DFT results

We ran r²SCAN+U on RbV2MoO8 (P-1, triclinic) and found that its antiferromagnetic-to-paramagnetic transition temperature is 20 K, its mean-field transition temperature T_MF is 50 K, its paramagnetic Curie temperature θ_p is -5.8 K, its magnon bandwidth W is 37 meV and its maximum magnon velocity is 14 km/s.
When Ca2TaWO6 (P21/m, monoclinic) is calculated with r2SCAN meta-GGA, the antiferromagnetic-to-paramagnetic transition temperature is 222 K, the mean-field transition temperature T_MF is 425 K, the paramagnetic Curie temperature θ_p is -404 K, the magnon bandwidth W is 95 meV, the maximum magnon velocity is 51 km/s and the velocity of the slowest spin waves is 15 km/s.
We ran r2SCAN meta-GGA on AgRhTeO6 (P-31c, trigonal) and found that its antiferromagnetic-to-paramagnetic transition temperature is 76 K, its mean-field transition temperature T_MF is 91 K, its paramagnetic Curie temperature θ_p is -25 K, its magnon bandwidth W is 50 meV, its maximum magnon velocity is 17 km/s and its velocity of the slowest spin waves is 10 km/s.
We ran r²SCAN+U on rhodochrosite (manganese carbonate) (R-3c, rhombohedral) and found that its antiferromagnetic-to-paramagnetic transition temperature is 27 K, its mean-field transition temperature T_MF is 37 K, its paramagnetic Curie temperature θ_p is -49 K, its magnon bandwidth W is 4.4 meV, its maximum magnon velocity is 1.7 km/s and its velocity of the slowest spin waves is 1.3 km/s. In the lab, it shows a Néel temperature of 32 K (weak ferromagnetism) and a Curie-Weiss temperature of -64.5 K.